Calculated properties

Calculations on Xe(111) with a Sb2Te3(0001) overlayer with r2SCAN+rVV10 yield a W_sep of 0.168 J/m^2, a shortest interatomic distance across the interface of 4.38 Å and an interface dipole potential step ΔV of 0.128 eV. Calculations on KF(100) with a Sr3As4(110) overlayer with r2SCAN+rVV10 yield a W_sep of 0.32 J/m^2, a shortest interatomic distance across the interface of 2.36 Å and an interface dipole potential step ΔV of 2.13 eV.